Computed values

* Y3Ru2In (P4/mmm): PBEsol+DMFT electronic heat capacity coefficient γ 8.844 mJ/(mol K²)
* Ag-doped Ni5Al3 (Ag on 5/15 Ni sites): DFT (r2SCAN) (remark: it fails the test of stability) volume change on forming from the elements -6.84 %, heat of formation -0.346 eV/atom, energy above competing phases 0.17 eV/atom